Calculated properties

non-crystalline 79.5ZrO₂·20.5Al₂O₃ was studied in r2SCAN+rVV10 (remark: a learned potential made the glass), where its vibrational entropy at 300 K equals 2.03 k_B per atom and its zero-point energy equals 75.2 meV/atom.